We ran DFT (r2SCAN) on the magnesium–titanium complex (Mg<sub>Hf</sub>–Ti<sub>Hf</sub>) in ferroelectric orthorhombic hafnium(IV) oxide (remark: Mg_Hf–Ti_Hf(-4) may not be converged) and found that its pairing energy for (Mg<sub>Hf</sub>-Ti<sub>Hf</sub>) (q = -4) from Mg<sub>Hf</sub> (q = -2) + Ti<sub>Hf</sub> (q = -2) (positive = bound) is -0.56 eV.
When NiAu3O6 (space group P3121) (temperature: 300, grain: 50) is calculated with r2SCAN+U (remark: without scattering by spins), the maximum directional κ<sub>L</sub> at 300 K from the r2SCAN+U phonon Boltzmann transport equation is 15.58 W/m·K, the average lattice thermal conductivity of the isotopically pure crystal at 300 K (BTE, r2SCAN+U) is 15.42 W/m·K, the BTE-calculated LTC along the a axis at 300 K using r2SCAN+U is 15.58 W/m·K, the r2SCAN+U phonon thermal conductivity in the b direction at 300 K from the Boltzmann transport equation is 15.58 W/m·K and the c-axis lattice thermal conductivity at 300 K from the Boltzmann transport equation with r2SCAN+U is 14.89 W/m·K.
We ran DFT (r2SCAN) on N substituting for O (3-fold site) in La2PbSnO6 (space group R3) (1 in 24) and found that its substitution energy is 4.82 eV.
We ran DFT (r2SCAN) on tungsten substituting for silver (W<sub>Ag</sub>) in silver sesquioxide (space group Fdd2) (1 in 12) and found that its lattice parameter a is 10.63 Å, its lattice parameter b is 13.11 Å, its unit-cell edge length c is 3.645 Å, its average bond length at the dopant site (4 nearest neighbors) is 1.919 Å and its volumetric strain based on volume per atom is 1.595 %.
We ran DFT (r2SCAN) on hafnium monosilicide (space group I4<sub>1</sub>/amd) (partner: Al(001)) and found that its adhesion work on the Al(001) surface (r2SCAN meta-GGA) is 1.92 J m⁻², its adhesion-to-cohesion ratio for contact with aluminum (001) at the r²SCAN level is 0.89 and its interfacial energy with Al(001) (r2SCAN) is 0.73 J m⁻².
We ran r2SCAN+rVV10 on hcp Er(0001) deposited on rhombohedral Bi<sub>2</sub>Te<sub>2</sub>Se(0001) and found that its minimum interfacial distance is 2.92 Å and its interface dipole is -1.49 eV.
We ran DFT (r2SCAN) on LaCuIn5 (space group P4/mmm) and found that its real dielectric function ε<sub>1</sub>(633 nm) is -18 and its imaginary permittivity ε″ at 633 nm is 23.
We ran DFT (r2SCAN) on Fe<sub>6</sub>Pd<sub>12</sub>Pt (space group R-3) and found that its V/N is 14.3 Å³/atom.
We ran DFT (r2SCAN) on Mn<sub>3</sub>Fe<sub>3</sub>SiBP (space group P-6) and found that its shear elastic modulus is 108 GPa and its tensile modulus is 270 GPa.
We ran DFT (r2SCAN) on MgTa<sub>2</sub>Ru<sub>3</sub> (space group P4/mmm) and found that its shear elastic modulus is 113 GPa, its tensile modulus is 283 GPa, its Poisson's ratio is 0.25, its density is 12.2 g cm⁻³, its K is 189 GPa and its Ranganathan–Ostoja-Starzewski anisotropy index is 0.13.
When ZrCu (space group Pm-3m) is calculated with DFT (r2SCAN), the elastic tensor component C<sub>11</sub> is 168 GPa, the elastic tensor component C<sub>12</sub> is 105 GPa and the elastic tensor component C<sub>44</sub> is 47.2 GPa.
When the (013) face of ordered Bi<sub>2</sub>Se<sub>1.5</sub>S<sub>1.5</sub> (space group Pmc2<sub>1</sub>) is calculated with r2SCAN+rVV10, the surface energy per unit area is 0.37 J m⁻².
When Y<sub>3</sub>Pt<sub>2</sub>Ni (space group P2<sub>1</sub>/m) is calculated with DFT (PBEsol), the wavenumber of the lowest-lying optical phonon at the Brillouin zone centre (negative if imaginary) is 51.54 cm^-1.
When mercury(II) metavanadate (space group C2/m) is calculated with r2SCAN+U, the total magnetic moment per atom is 0.00 μB/atom.
When CuAu2F12 (space group C2/c) is calculated with r2SCAN+U, the Cu-site μ<sub>spin</sub> magnitude (incl. SOC) is 0.82 μ_B and the net spin magnetic moment including spin–orbit interaction is 1.00 μB per formula unit.
When CaSn<sub>2</sub>S<sub>3</sub> (space group I4/mmm) is calculated with DFT (r2SCAN), the effective mass of electrons is 0.15 m₀.